{"compound": "Cr2GaGe", "space_group": "Cmmm", "method": "r2SCAN", "largest atomic moment [μB]": 3.38, "magnetisation [T]": 0.04, "size of the spin polarisation at Fermi level [%]": 29}
{"compound": "K₂SnTe₃", "space_group": "Cmce, #64", "method": "r2SCAN+rVV10", "bulk modulus [GPa]": 19}
{"compound": "Nb₅Al₃B", "space_group": "P6₃/mcm, #193", "method": "r2SCAN", "nearest neighbours (Nb–B) [Å]": 2.31, "nearest neighbours (Nb–Nb) [Å]": 2.65, "nearest neighbours (Nb–Al) [Å]": 2.74}
{"compound": "ZrCuSi₂", "space_group": "P4/nmm, #129", "method": "HSE06", "lowest optical phonon at the zone centre (negative if imaginary) [cm⁻¹]": 143.9}
{"compound": "CaTi3O7", "space_group": "Pnma", "method": "r2SCAN", "computed band gap [eV]": 3.32}
{"compound": "baddeleyite (ZrO₂)", "system": "Sr-Mg pair (Sr_Zr–Mg_Zr)", "method": "r2SCAN", "remark": "the host may rearrange around Mg_Zr–Sr_Zr(0)", "metastable transition level above valence band (0/-1) [eV]": 0.29}
{"compound": "NbNi₁₄Zn", "space_group": "P4/mmm, #123", "system": "neutral H interstitial defect (Hᵢ), 32-atom simulation cell", "method": "r2SCAN", "largest shift of a host atom [Å]": 0.034}
{"compound": "Ca2BiO4", "space_group": "Pbam", "method": "r2SCAN", "remark": "metallic, and in good metals electrons carry most of the heat", "bulk over shear modulus": 2.02, "longitudinal sound speed [km/s]": 5.63, "transverse sound speed [km/s]": 3.07, "mean sound speed [km/s]": 3.43, "Debye temperature [K]": 420, "minimum lattice thermal conductivity [W/(m K)]": 1.1}
{"compound": "ZrIr₂/4H-SiC (0001̄) interface", "method": "r2SCAN", "interface energy [J/m²]": 1.31}
{"compound": "SrZrSi₃O₉", "space_group": "P6̄c2, #188", "system": "at 600 kelvin", "method": "r2SCAN", "lattice thermal conductivity within one 100 nm grain (a) [W/(m K)]": 1.5, "lattice thermal conductivity within one 100 nm grain (b) [W/(m K)]": 1.5, "lattice thermal conductivity within one 100 nm grain (c) [W/(m K)]": 2.0}
{"compound": "sylvanite AgAuTe₄(010) surface", "method": "RPBE", "remark": "relaxed again to a volume 9% larger than its try's", "adsorption energy of OH by RPBE [eV]": 1.21, "adsorption energy of OOH by RPBE [eV]": 4.52, "adsorption energy of OH less that of OOH by RPBE [eV]": -3.312}
{"compound": "Cu₃NbTeSe₃", "space_group": "R3m, #160", "system": "at 600 kelvin", "method": "r2SCAN", "lattice thermal conductivity (a) [W/(m K)]": 2.1, "lattice thermal conductivity (b) [W/(m K)]": 2.1, "lattice thermal conductivity (c) [W/(m K)]": 2.3}